ordered Zn₀.₂₅Hg₀.₇₅Te in #215 by SG4 → E_form -0.17 eV/atom
FeTiN₂ in #123, neutral N vacancy (VN) by r²SCAN → vacancy-induced change in total magnetic moment 0.24 Bohr magnetons
In8C4S2TeSe in Imm2 by AM05 → density of states within about 0.4 eV of the Fermi energy 0.259 states/eV per atom
Mo2IrB2 in Pnnm, (010) surface, ending in B over Ir by r²SCAN → work function 5.19 eV
Ba₂CrH₆ in #225 by r²SCAN → net magnetic moment μ 0.35 μB/atom
La₃Ga₅SnO₁₄ in #150, Mg substitutional on Ga (MgGa), 3f site at (0.76, 0, 0.5) by r²SCAN with HSE06 band edges (remark: By its imaginary polar vibration the perfect crystal would distort at 0 K, and these numbers are for the undistorted form) → ZPL (e⁻ capture at q = 0) 4.06 eV, Franck–Condon shift for electron capture at charge 0 1.10 eV, mean phonon energy Eph for capture of an electron by the 0 charge state 51 meV, lower limit on the Huang–Rhys factor for electron capture by a center of charge 0 21.4, classical barrier for electron capture by multiphonon emission at a center of charge 0 2.00 eV, PL peak position for radiative electron capture by the 0 charge state 2.97 eV
CuZn₂₃Mo₇TcN₃₂ in #1 by r²SCANh → net magnetic moment μ 0.00 μB/atom
single-layer PdS₂ on a Ta(110) electrode by r²SCAN+rVV10 (remark: the sheet didn't stay whole) → unrelaxed separation energy per unit area 6.168 J m⁻², vertical distance between the monolayer and the surface 1.801 angstrom, contact work function 4.996 eV, vacuum level with the sheet relative to that without it 0.495 eV